DFT results

MgRhIn (No. 43) was studied in phonons alone in r2SCAN, at 300 K, where its electron mean free path λ at 300 K (r2SCAN, with any SOC correction) equals 13.3 nm and its phonon-limited electrical resistivity at 300 K (r2SCAN, including any spin-orbit correction) equals 23.13 μΩ·cm.
Ti4N5 (I4/m) was studied in phonons alone in r2SCAN, at 300 K, where its electron mean free path λ at 300 K (r2SCAN, with any SOC correction) equals 2.9 nm and its resistivity due to electron-phonon scattering at 300 K equals 78.27 μΩ·cm.